DFT results

- CuHoS2 (Pnma), interstitial Cu, optimal growth conditions for forming the defect: r²SCAN with HSE06 band edges (remark: further charges may be stable) E_form at the VBM (q = +1) -0.65 eV, E_form at the VBM (q = -1) 4.59 eV
- scandium(III) iodide (ScI3) (R-3), Hf dopant on a Sc site, optimal growth conditions for forming the defect: r²SCAN+rVV10 with HSE06 band edges (remark: further charges may be stable) E_form at the VBM (q = +1) -1.82 eV, E_form at the VBM (q = 0) 0.40 eV, E_form at the VBM (q = -1) 3.54 eV
- aluminium orthovanadate (AlVO4) (C2/m), Cl dopant on an O site, 4i site, fractional coordinates 0.14, 0, 0.01, growth regime where this defect forms most readily: r²SCAN with HSE06 band edges (remark: further charges may be stable) E_form at the VBM (q = +1) -0.59 eV, E_form at the VBM (q = 0) 1.97 eV
- BeCd3Se4 (P-43m), Be vacancy, optimal growth conditions for forming the defect: r²SCAN+rVV10 with HSE06 band edges E_form at the VBM (q = -2) 3.36 eV
- anti-bixbyite trimagnesium dinitride, Mg vacancy, optimal growth conditions for forming the defect: r²SCAN with HSE06 band edges E_form at the VBM (q = +4) 2.90 eV, E_form at the VBM (q = +3) 3.14 eV, E_form at the VBM (q = +2) 3.94 eV, E_form at the VBM (q = 0) 4.63 eV, E_form at the VBM (q = -1) 5.78 eV, E_form at the VBM (q = -2) 7.44 eV
- double perovskite WCaSr2O6 (P2_1/c), La dopant on a Ca site, optimal growth conditions for forming the defect: r²SCAN with HSE06 band edges (remark: further charges may be stable) E_form at the VBM (q = +2) -3.10 eV, E_form at the VBM (q = +1) -3.26 eV
- Be2SrN2 (I4/mcm), Be vacancy, optimal growth conditions for forming the defect: r²SCAN with HSE06 band edges E_form at the VBM (q = +4) 0.99 eV, E_form at the VBM (q = +3) 1.08 eV, E_form at the VBM (q = 0) 3.30 eV, E_form at the VBM (q = -1) 4.74 eV, E_form at the VBM (q = -2) 6.55 eV
- 2H-CuYO2, Mg dopant on an Y site, optimal growth conditions for forming the defect: r²SCAN with HSE06 band edges (remark: further charges may be stable) E_form at the VBM (q = 0) 1.48 eV, E_form at the VBM (q = -1) 2.20 eV
- Ga2Ag2Te3Se (C2), Fe dopant on a Ga site, optimal growth conditions for forming the defect: r²SCAN+rVV10 with HSE06 band edges E_form at the VBM (q = 0) 0.34 eV, E_form at the VBM (q = -1) 1.05 eV, E_form at the VBM (q = -2) 2.89 eV
- wolframite-type magnesium wolframate (P2/c), Fe dopant on a Mg site, optimal growth conditions for forming the defect: r²SCAN with HSE06 band edges (remark: further charges may be stable) E_form at the VBM (q = +3) -4.52 eV, E_form at the VBM (q = +2) -3.79 eV, E_form at the VBM (q = +1) -3.04 eV
- Ba3ZnNb2O9 (P-3m1), Zn vacancy, in the growth that favours it most: r²SCAN with HSE06 band edges E_form at the VBM (q = +1) 2.38 eV, E_form at the VBM (q = -2) 5.56 eV
- Ga2MgSe2S2 (R-3m), Zn dopant on a Ga site, optimal growth conditions for forming the defect: r²SCAN+rVV10 with HSE06 band edges E_form at the VBM (q = +1) 0.34 eV, E_form at the VBM (q = 0) 0.84 eV, E_form at the VBM (q = -1) 1.50 eV
- Ag2BeGeSe4 (I-4), F on Se's site, in the growth that favours it most: r²SCAN with HSE06 band edges E_form at the VBM (q = +1) 1.46 eV, E_form at the VBM (q = 0) 1.99 eV, E_form at the VBM (q = -1) 2.82 eV
- galena (PbS) (Fm-3m), S on Pb's site, in the growth that favours it most: r²SCAN+rVV10 with HSE06 band edges (remark: further charges may be stable) E_form at the VBM (q = +2) 1.83 eV, E_form at the VBM (q = +1) 1.49 eV, E_form at the VBM (q = 0) 1.36 eV
- ferroelectric orthorhombic zirconium(IV) oxide, Y dopant on a Zr site, optimal growth conditions for forming the defect: r²SCAN with HSE06 band edges E_form at the VBM (q = +1) 1.32 eV, E_form at the VBM (q = 0) 1.99 eV, E_form at the VBM (q = -1) 2.73 eV
- hexagonal trirubidium antimonide (P6_3/mmc), H in an interstitial position, optimal growth conditions for forming the defect: r²SCAN+rVV10 with HSE06 band edges (remark: further charges may be stable) E_form at the VBM (q = +1) 0.44 eV, E_form at the VBM (q = -1) 1.54 eV